{"formula": "monoclinic Si2H2Cl4", "sg": "P21/c, monoclinic", "case": "on the lattice of Ge2H2Cl4", "xc": "HSE06", "computed minimum direct band gap [eV]": 5.734}
{"formula": "tetragonal TaZrScO6", "sg": "P42nm, tetragonal", "case": "-2.4% biaxial strain in the (001) plane", "xc": "r2SCAN+rVV10", "computed minimum direct band gap [eV]": 3.944}